Ba1 Ge1 Rh1 Sn2 [I4mm] / DFT-r2SCAN / barium electric field gradient (V_zz): 2.96 ×10²¹ V/m² / asymmetry parameter of the electric field gradient at Ba: 0.00 / Ba quadrupolar coupling magnitude: 16.9 MHz / highest pure quadrupole resonance frequency of barium: 8.45 MHz / rhodium electric field gradient (V_zz): -0.68 ×10²¹ V/m² / asymmetry parameter of the electric field gradient at Rh: 0.00
Cd1 Cl5 Na1 Tl2 [Cmc21] / r2SCAN+rVV10 / sodium electric field gradient (V_zz): -1.08 ×10²¹ V/m² / asymmetry parameter of the electric field gradient at Na: 0.71 / Na quadrupolar coupling magnitude: 2.73 MHz / highest pure quadrupole resonance frequency of sodium: 1.47 MHz / cadmium electric field gradient (V_zz): 3.61 ×10²¹ V/m² / asymmetry parameter of the electric field gradient at Cd: 0.64
RbTl2IrBr6 [Pmmn] / r2SCAN+rVV10 / rubidium electric field gradient (V_zz): 1.57 ×10²¹ V/m² / Rb quadrupolar coupling magnitude: 5.08 MHz / highest pure quadrupole resonance frequency of rubidium: 2.54 MHz / thallium electric field gradient (V_zz): -4.22 ×10²¹ V/m²
Al1 Cs4 Ga5 [C2] / DFT-r2SCAN / aluminum electric field gradient (V_zz): -2.55 ×10²¹ V/m² / asymmetry parameter of the electric field gradient at Al: 0.55 / Al quadrupolar coupling magnitude: 9.03 MHz / highest pure quadrupole resonance frequency of aluminum: 2.57 MHz
N3 Nb1 Y1 Zr1 [P21/m] / DFT-r2SCAN / niobium electric field gradient (V_zz): -2.37 ×10²¹ V/m² / asymmetry parameter of the electric field gradient at Nb: 0.55 / Nb quadrupolar coupling magnitude: 18.3 MHz / highest pure quadrupole resonance frequency of niobium: 2.98 MHz
HfTiS6 [Pm] / r2SCAN+rVV10 / hafnium electric field gradient (V_zz): 3.75 ×10²¹ V/m² / asymmetry parameter of the electric field gradient at Hf: 0.05 / Hf quadrupolar coupling magnitude: 306 MHz / highest pure quadrupole resonance frequency of hafnium: 65.5 MHz / titanium electric field gradient (V_zz): 0.71 ×10²¹ V/m² / asymmetry parameter of the electric field gradient at Ti: 0.86
Ag4 Ca2 Mg1 Zn3 [P-4m2] / DFT-r2SCAN / calcium electric field gradient (V_zz): 1.15 ×10²¹ V/m² / asymmetry parameter of the electric field gradient at Ca: 0.35 / Ca quadrupolar coupling magnitude: 1.14 MHz / highest pure quadrupole resonance frequency of calcium: 0.241 MHz / magnesium electric field gradient (V_zz): -0.29 ×10²¹ V/m² / asymmetry parameter of the electric field gradient at Mg: 0.00
Nb1 Ti3 Zr1 [C2/m] / DFT-r2SCAN / zirconium electric field gradient (V_zz): -3.31 ×10²¹ V/m² / asymmetry parameter of the electric field gradient at Zr: 0.27 / Zr quadrupolar coupling magnitude: 14.1 MHz / highest pure quadrupole resonance frequency of zirconium: 4.16 MHz / niobium electric field gradient (V_zz): 6.61 ×10²¹ V/m² / asymmetry parameter of the electric field gradient at Nb: 0.06
Co1 Ir3 Ti4 [I4/mmm] / DFT-r2SCAN / titanium electric field gradient (V_zz): -0.66 ×10²¹ V/m² / asymmetry parameter of the electric field gradient at Ti: 0.02 / Ti quadrupolar coupling magnitude: 3.93 MHz / highest pure quadrupole resonance frequency of titanium: 0.843 MHz / cobalt electric field gradient (V_zz): -1.54 ×10²¹ V/m² / asymmetry parameter of the electric field gradient at Co: 0.02
C2 N4 Zr9 [P-3c1] / DFT-r2SCAN / carbon electric field gradient (V_zz): 0.29 ×10²¹ V/m² / asymmetry parameter of the electric field gradient at C: 0.00
B4 Ni2 V1 [Immm] / DFT-r2SCAN / vanadium electric field gradient (V_zz): 1.28 ×10²¹ V/m² / asymmetry parameter of the electric field gradient at V: 0.87 / V quadrupolar coupling magnitude: 1.60 MHz / highest pure quadrupole resonance frequency of vanadium: 0.316 MHz / nickel electric field gradient (V_zz): 3.68 ×10²¹ V/m² / asymmetry parameter of the electric field gradient at Ni: 0.65
TlMnGe2Br8 [P-1] / r2SCAN+U+rVV10 / germanium electric field gradient (V_zz): -12.4 ×10²¹ V/m² / asymmetry parameter of the electric field gradient at Ge: 0.37 / Ge quadrupolar coupling magnitude: 58.7 MHz / highest pure quadrupole resonance frequency of germanium: 9.67 MHz
B1 Cr1 Fe1 [Fmmm] / DFT-r2SCAN / boron electric field gradient (V_zz): 1.11 ×10²¹ V/m² / asymmetry parameter of the electric field gradient at B: 0.44 / B quadrupolar coupling magnitude: 1.09 MHz / highest pure quadrupole resonance frequency of boron: 0.565 MHz
At1 Cl1 K2 [R-3m] / r2SCAN+rVV10 / potassium electric field gradient (V_zz): 0.156 ×10²¹ V/m² / asymmetry parameter of the electric field gradient at K: 0.00 / K quadrupolar coupling magnitude: 0.228 MHz / highest pure quadrupole resonance frequency of potassium: 0.114 MHz / astatine electric field gradient (V_zz): 16.1 ×10²¹ V/m² / asymmetry parameter of the electric field gradient at At: 0.00
YSc4Mg [P4/mmm] / DFT-r2SCAN / yttrium electric field gradient (V_zz): -2.92 ×10²¹ V/m² / asymmetry parameter of the electric field gradient at Y: 0.00 / magnesium electric field gradient (V_zz): -0.49 ×10²¹ V/m² / asymmetry parameter of the electric field gradient at Mg: 0.00 / Mg quadrupolar coupling magnitude: 2.38 MHz / highest pure quadrupole resonance frequency of magnesium: 0.714 MHz
Al1 Be1 Ga1 Se4 [I-4] / DFT-r2SCAN / beryllium electric field gradient (V_zz): 0.032 ×10²¹ V/m² / asymmetry parameter of the electric field gradient at Be: 0.00 / Be quadrupolar coupling magnitude: 0.041 MHz / highest pure quadrupole resonance frequency of beryllium: 0.021 MHz / gallium electric field gradient (V_zz): -1.19 ×10²¹ V/m² / asymmetry parameter of the electric field gradient at Ga: 0.00